ScGaAl2N4 (P3m1) by PBEsol → static εr 11
TlCuMn₂Cl₈ (P3̄) by r2SCAN+U+rVV10 → opposite-spin valence band edge below the VBM 0.51 eV, opposite-spin CBM relative to the overall CBM 3.85 eV
Nb₃Be₂ (P4/mbm) by r2SCAN → interband imaginary permittivity ε″ at 0.5 eV 93, interband imaginary permittivity ε″ at 0.75 eV 58, interband imaginary permittivity ε″ at 1 eV 37, interband imaginary permittivity ε″ at 1.25 eV 30, interband imaginary permittivity ε″ at 1.5 eV 26, interband imaginary permittivity ε″ at 2 eV 18
Sr4PbSe5 (I4/m) by r2SCAN → lowest ω_opt(Γ) (< 0 if imaginary) 18.21 cm-1, ⟨ε∞⟩ 5.946, directionally averaged long-wavelength refractive index 2.438, signed birefringence (nε − nω) 0.207
Ba₂MgC₆O₆N₆ (R3̄) by r2SCAN → αe 4.46, polaron binding energy E_pol (electron) 220 meV, polaron mass for electrons 5.5 m₀, hole Fröhlich parameter αh 9.66, effective LO phonon energy ħω_LO 46 meV
In₂WO₄ (P3̄m1) by r2SCAN+U → valence-band hole effective mass within the ab plane 1.1 m₀, mh* along c 0.78 m₀
Ga₂SiS (I4̄2d), silicon self-interstitial by r2SCAN with HSE06 band edges → double donor level (2+/1+) above Ev 0.59 eV, double donor level (2+/1+) below Ec 1.53 eV, donor level (1+/0) above Ev 0.99 eV, donor level (1+/0) below Ec 1.12 eV, acceptor level (0/1-) above Ev 1.39 eV, acceptor level (0/1-) below Ec 0.73 eV
Sc3AsSe3 (Pm-3m), temperature: 300 by HSE06 → largest eigenvalue of the κl tensor at 300 K (HSE06 + BTE) 6.99 W m⁻¹ K⁻¹, average lattice thermal conductivity without isotope scattering at 300 K from the Boltzmann transport equation using HSE06 7.13 W m⁻¹ K⁻¹, proportion of heat-carrying phonon scattering due to 4-phonon interactions at 300 K (Peierls-Boltzmann equation, HSE06 hybrid functional) 13.9 %, phonon mean free path at 50% cumulative lattice thermal conductivity at 300 K (BTE, HSE06) 13.9 nm, κ_lat (a axis, 300 K, HSE06 BTE) 6.99 W m⁻¹ K⁻¹, b-axis lattice thermal conductivity at 300 K (HSE06, phonon BTE) 6.99 W m⁻¹ K⁻¹
GaAlTe₂ (P6̄m2) by r2SCAN+rVV10 → band gap pressure coefficient -228 meV/GPa, calculated band gap volume deformation potential 4.99 eV, calculated derivative of the smallest direct gap with respect to ln V 0.64 eV, K 21.9 GPa
BaAu₂GeSe₂S₂ (C2) by r2SCAN with spin–orbit coupling (remark: The undoped crystal's own electrons and holes change the coefficient by 10 μV/K or more up to 10¹⁸ per cm³ at 900 K, and the second set's often at heavier doping and lower temperature too. Those values hang on the gap, and on giving electrons and holes the same relaxation time. r2SCAN usually makes a gap too narrow. HSE06 gives these bands a gap of 1.38 eV) → thermoelectric power of the undoped crystal at 600 K -105 uV/K, thermoelectric power of the undoped crystal at 900 K -66 uV/K
Sc₅In₂Te₂ (Cmce) by r2SCAN → Te 5s orbital occupancy per atom 1.7, DOS-weighted average of E − EF over occupied Te 5s states -12.62 eV, Te 5p orbital occupancy per atom 4.6, DOS-weighted average of E − EF over occupied Te 5p states -4.32 eV
BiCuPdSe₃ (P2₁2₁2₁), lead incorporated on the bismuth sublattice, in the growth that favours it most by r2SCAN with HSE06 band edges → charge-state 0 formation energy (EF at the VB maximum) 0.70 eV, charge-state -1 formation energy (EF at the VB maximum) 0.76 eV